Formula, Space group, Method, Mean bond length at the B site for 4-fold coordination [Å]
AlBN2, "Cm, No. 8", GGA-PBEsol, 1.608